{"compound": "O3-NaTiS₂", "space_group": "R3̄m, no. 166", "method": "DFT-PBE", "unit cell volume (hexagonal axes, 12 atoms) [Å³]": 221.1, "volume per atom [Å³]": 18.42}